Calculated properties

Formula, Symmetry, Case, Theory, Remark, Result, observed
TiVSnC, P63mc, -, r2SCAN+rVV10, -, modulus of elasticity in shear 93 GPa; Young modulus 231 GPa, -
ZrPdLi, Fmm2, -, HISS, -, calculated energy gap 0.0 eV, -
LaAu2ZnGa, I-4m2, -, PET-OMat-S (machine-learned potential), doubtful: it relaxed to a cell whose proportions differ from the given one's by over 8%, lowest zone-centre optic mode frequency (negative when imaginary) 45.66 cm⁻¹, -
Mo2RhPt, Cmmm, -, r2SCAN meta-GGA, -, maximum first-shell bond length around platinum 2.783 Å, -
CoVS3, P21/m, -, r2SCAN+rVV10, -, enthalpy of formation -0.9 eV/atom, -
CaMoSbO6, C2/c, -, r2SCAN+U, -, stiffness coefficient c11 225 GPa; stiffness coefficient c12 141 GPa; stiffness coefficient c13 58.2 GPa; stiffness coefficient c22 220 GPa; stiffness coefficient c23 53.4 GPa; stiffness coefficient c33 105 GPa, -
YInS3, Ama2, -, r2SCAN + spin-orbit coupling, -, SOC-induced valence-band spin splitting 0.00 meV; conduction-electron spin splitting 3 meV, -
Mg5ZnO6, C2/m, -, r2SCAN meta-GGA, -, stiffness coefficient c46 -23.8 GPa, -
Cu4AuZn, P21/m, -, r2SCAN meta-GGA, -, cell volume per atom 13 Å³/atom, -
Ti2NbSn, P42/mmc, (201) facet, r2SCAN meta-GGA, -, specific surface energy 1.8 J m⁻², -
FePt5, Cmmm, "double counting: fixed, bands: r2scan, kelvin: 600", r2SCAN+DMFT at 600 K with a fixed double counting, -, "percentage of magnetic-ion-derived states at the poorer edge of the DMFT gap E_g, reported as 0 if E_g is zero or set by a wide band 0.00 %", -
CoRhF6, R-3, -, CHGNet 0.3.0 (machine-learned potential), -, K_0 22 GPa, -
interface between NbSi2 and AlSb(001), -, -, r2SCAN meta-GGA, -, γ_int 1.56 J m⁻², -
Au3Ga3Se4Te2, Cm, fixed In3Ga3Se4Te2 cell, HSE06+D3(BJ), -, calculated energy gap 0.0 eV, -
Sc6AuAs2Se3, C2/m, -, r2SCAN meta-GGA, -, R(450 nm) 31 %; R(550 nm) 29 %; R(633 nm) 31 %; R(650 nm) 33 %, -
PbMgSi2O6, C2/c, -, r2SCAN meta-GGA, -, E_above_hull 12 meV per atom; atomisation energy per atom 5.80 eV/atom; mass density 5.39 g/cm3; spin-orbit-corrected formation energy per atom -2.674 eV/atom, -
Na2MoO2S2, C2/c, -, DFT (PBEsol), doubtful: it relaxed to a cell whose proportions differ from the given one's by over 8%, cell volume per atom 20 Å³/atom, -
ordered MgCl0.5I1.5, Pm, -, HSE06+D3, -, a 6.975 Å; length of lattice vector b 4.045 Å; c 6.953 Å; mass density 3.936 g/cm3; mean nearest-neighbour distance 2.728 Å; mean Cl–neighbor distance (3 nearest neighbors) 2.586 Å, -
PZT 50/50 (Pb2ZrTiO6), P4mm, -, r2SCAN meta-GGA, -, modulus of elasticity in shear 47.2 GPa; Young modulus 124 GPa; lateral contraction ratio ν 0.31; mass density 7.82 g/cm3; K 95.1 GPa; A^U 1.7, "PbZr0.5Ti0.5O3 (alloy): shear modulus 30 GPa (ceramic, sample possibly porous), bulk modulus 76 GPa (ceramic, sample possibly porous)"
CuAu-ordered copper aluminum diselenide, -, -, r2SCAN+rVV10, -, "upper limit of the phonon spectrum 388 cm⁻¹; ω_LO,max at Γ 388 cm⁻¹; average phonon frequency 173 cm⁻¹; θ_D (from mean phonon frequency) 331 K; largest phonon band gap 74 cm⁻¹; ZPE 32.1 meV per atom", -
ordered Ga0.25Al0.75N, P-43m, "(210) facet, terminated by Ga (out of GaAl), with half a layer of N, half a layer of Al and 2 N beneath and, on the other side, terminated by half a layer of Al, with half a layer of N, Al (out of GaAl) and 2 N beneath", r2SCAN meta-GGA, -, surface energy averaged over both terminations 3.31 J m⁻²; position of filled surface states above the valence band edge 0.84 eV; empty surface state depth below E_C 2.01 eV; half the trace of the mean surface stress tensor (tensile positive) -1.2 N/m, -
InSnTe3, P-31m, -, r2SCAN + spin-orbit coupling, -, SOC-induced valence-band spin splitting 0.00 meV; valence-band spin-splitting strength α_v 0.00 eV Å; conduction-electron spin splitting 0.00 meV; CB spin-splitting coefficient α 0.00 eV Å, -
YScO2S, P4mm, -, r2SCAN meta-GGA, -, V_zz at the Y nucleus 5.44 ×10²¹ V/m²; quadrupole asymmetry parameter for yttrium 0.00; V_zz at the Sc nucleus 3.82 ×10²¹ V/m²; quadrupole asymmetry parameter for scandium 0.00; size of the Sc NMR quadrupolar coupling C_Q 20.3 MHz; highest zero-field quadrupole resonance frequency of the Sc nuclei 4.35 MHz, -
Ti2MnPd9, P4/mmm, -, r2SCAN + spin-orbit coupling, -, spin-only magnetisation 0.29 T, -